First-principles data

a LaAl0.75Y0.25O3/LaGa0.5Sc0.5O3 heterostructure on SrTiO3(001) was studied in a dielectric-dependent hybrid+SOC (remark: this method failed a lab check: barrier for electrons), where its electron barrier from the first layer into the second equals 0.327 eV. a KTa0.25Nb0.75O3/LaGa0.25Sc0.75O3 heterostructure on LaGa0.25Sc0.75O3(001) was studied in a dielectric-dependent hybrid+SOC (remark: this method failed a lab check: barrier for electrons), where its electron barrier from the first layer into the second equals 3.235 eV. Cd0.125Mg0.875S0.9375Se0.0625/Al0.1875Ga0.8125As0.75P0.25 on GaAs(110) was studied in HSE06+SOC (remark: this method failed a lab check: barrier for electrons), where its electron barrier from the first layer into the second equals -0.131 eV. a Si0.28125Ge0.71875/Si0.40625Ge0.59375 heterostructure on Si0.40625Ge0.59375(001) was studied in HSE06+SOC, where its electron barrier from the first layer into the second equals -0.095 eV, its hole barrier from the first layer into the second equals 0.130 eV, its calculated first layer's gap equals 0.912 eV and its calculated second layer's gap equals 0.948 eV. Within HSE06+SOC, an In0.6875Ga0.3125As/AlAs0.625Sb0.375 heterostructure on InP(001) is found to have an electron barrier from the first layer into the second of 0.924 eV, a hole barrier from the first layer into the second of 0.121 eV, a calculated first layer's gap of 0.477 eV and a calculated second layer's gap of 1.523 eV. a Cd0.875Mg0.125S0.625Se0.375/MgS0.5Se0.5 heterostructure on InP(001) was studied in HSE06+SOC, where its electron barrier from the first layer into the second equals 1.279 eV, its hole barrier from the first layer into the second equals 0.550 eV, its calculated first layer's gap equals 1.960 eV and its calculated second layer's gap equals 3.788 eV. Within HSE06+SOC, an InAs0.9375Sb0.0625/AlSb heterostructure on InAs(001) is found to have an electron barrier from the first layer into the second of 1.354 eV, a hole barrier from the first layer into the second of -0.147 eV, a calculated first layer's gap of 0.212 eV and a calculated second layer's gap of 1.419 eV. a CdSe0.5Te0.5/Zn0.5Mg0.5Te heterostructure on CdSe0.5Te0.5(001) was studied in HSE06+SOC, where its electron barrier from the first layer into the second equals 1.162 eV, its hole barrier from the first layer into the second equals 0.000 eV, its calculated first layer's gap equals 1.194 eV and its calculated second layer's gap equals 2.357 eV. Within a dielectric-dependent hybrid+SOC, a KTa0.5Nb0.5O3/Y0.5Bi0.5Al0.25Sc0.75O3 heterostructure on GdScO3(001) (remark: this method failed a lab check: barrier for electrons) is found to have an electron barrier from the first layer into the second of 1.76 eV. Within HSE06+SOC, an AlP/GaP0.6875Sb0.3125 heterostructure on AlP(001) is found to have an electron barrier from the first layer into the second of 0.404 eV, a hole barrier from the first layer into the second of -1.550 eV, a calculated first layer's gap of 2.250 eV and a calculated second layer's gap of 1.104 eV. Within HSE06+SOC, In0.3125Ga0.6875As0.375Sb0.625/In0.5Ga0.5As0.3125Sb0.6875 on InAs0.75Sb0.25(001) is found to have an electron barrier from the first layer into the second of 0.055 eV, a hole barrier from the first layer into the second of 0.001 eV, a calculated first layer's gap of 0.126 eV and a calculated second layer's gap of 0.182 eV. an AlP0.25Sb0.75/AlSb heterostructure on GaSb(001) was studied in HSE06+SOC, where its electron barrier from the first layer into the second equals 0.369 eV, its hole barrier from the first layer into the second equals -0.101 eV, its calculated first layer's gap equals 1.19 eV and its calculated second layer's gap equals 1.46 eV.